DFT results

We ran PET-OMat-S (machine-learned potential) on ZrMoMgC (zirconium molybdenum magnesium carbide) [P6₃mc, #186] and found that its GH is 51.49 GPa, its VRH Young's modulus is 130.8 GPa, its elastic stiffness c11 is 176.5 GPa, its elastic stiffness c12 is 50.08 GPa, its elastic stiffness c13 is 62.22 GPa and its elastic stiffness c33 is 150.6 GPa. We ran r2SCAN on GaAl2N2As [P21] and found that its GH is 82.52 GPa, its VRH Young's modulus is 208.2 GPa, its VRH Poisson's ratio is 0.262, its estimated Vickers hardness (empirical correlation) is 12.46 GPa and its aggregate compressional wave velocity VP is 7.496 km/s. When lanthanum yttrium oxide [Imma, #74] is calculated with MACE-MPA-0 (machine-learned potential), the GH is 53.04 GPa, the VRH Young's modulus is 138.7 GPa, the VRH Poisson's ratio is 0.307, the aggregate compressional wave velocity VP is 5.740 km/s, the polycrystalline shear wave velocity is 3.027 km/s and the Debye characteristic temperature from elastic data is 401.3 K. When F1 N1 Si1 Sn1 Sr6 [F4̄3m, #216] is calculated with PBEsol, the GH is 33.89 GPa, the VRH Young's modulus is 80.26 GPa, the elastic stiffness c11 is 88.44 GPa, the elastic stiffness c12 is 19.31 GPa, the elastic stiffness c44 is 33.45 GPa and the VRH Poisson's ratio is 0.184. When Al1 Cd2 N1 O2 [Cmc2₁, #36] is calculated with PBEsol, the GH is 39.10 GPa, the VRH Young's modulus is 106.7 GPa, the VRH Poisson's ratio is 0.364, the aggregate compressional wave velocity VP is 5.521 km/s and the polycrystalline shear wave velocity is 2.553 km/s. We ran PBEsol on Hg8 S6 Se1 Te1 [Pm, #6] and found that its GH is 14.63 GPa, its VRH Young's modulus is 40.35 GPa, its largest normal-mode wavenumber at the simulation cell's Brillouin-zone center is 273.7 cm^-1, its formation energy referenced to the Pmn21 phases of Hg₄S₃Se and Hg₄S₃Te is 1.545 meV per atom, its VRH Poisson's ratio is 0.379 and its aggregate compressional wave velocity VP is 3.110 km/s. When BaFeIrO₆ (barium iron iridium oxide) [P312, #149] (under 1.5 GPa) is calculated with PBEsol, the GH is 39.37 GPa, the VRH Young's modulus is 105.3 GPa, the elastic stiffness c11 is 221.1 GPa, the elastic stiffness c12 is 129.7 GPa, the elastic stiffness c13 is 65.16 GPa and the elastic stiffness c33 is 110.8 GPa. We ran PET-OMat-S (machine-learned potential) on TaNb2Ru [F-43m] and found that its GH is 79.01 GPa, its VRH Young's modulus is 210.8 GPa, its elastic stiffness c11 is 358.6 GPa, its elastic stiffness c12 is 137.6 GPa, its elastic stiffness c44 is 62.95 GPa and its VRH Poisson's ratio is 0.334. We ran MACE-MPA-0 (machine-learned potential) on the Mo-Co compound Mo₃Co [Pm3̄n, #223] and found that its GH is 90.81 GPa, its VRH Young's modulus is 243.9 GPa, its elastic stiffness c11 is 432.0 GPa, its elastic stiffness c12 is 173.0 GPa, its elastic stiffness c44 is 71.37 GPa and its VRH Poisson's ratio is 0.343. We ran PET-OMat-S (machine-learned potential) on MgBe3Te4 [P-43m] and found that its GH is 25.41 GPa, its VRH Young's modulus is 64.72 GPa, its elastic stiffness c11 is 72.75 GPa, its elastic stiffness c12 is 35.08 GPa, its elastic stiffness c44 is 31.05 GPa and its VRH Poisson's ratio is 0.274. When Ba₂Al₇Ge (barium aluminum germanide) [P4̄m2, #115] is calculated with PET-OMat-S (machine-learned potential), the GH is 26.14 GPa, the VRH Young's modulus is 66.96 GPa, the elastic stiffness c11 is 74.12 GPa, the elastic stiffness c12 is 34.97 GPa, the elastic stiffness c13 is 38.98 GPa and the elastic stiffness c33 is 85.61 GPa. We ran SevenNet-l3i5 (machine-learned potential) on the Au-Ni-In compound Au₂NiIn [I4/mmm, #139] and found that its GH is 16.50 GPa, its VRH Young's modulus is 47.56 GPa, its elastic stiffness c11 is 150.4 GPa, its elastic stiffness c12 is 126.4 GPa, its elastic stiffness c13 is 124.2 GPa and its elastic stiffness c33 is 162.6 GPa.